Computed values

HSE06+D3 predicts that alpha-carbon tetrafluoride (at 0.5 GPa) has a distance from C to its farthest first-shell neighbor of 1.325 Å and a ΔV/V_0 of -5.622 %.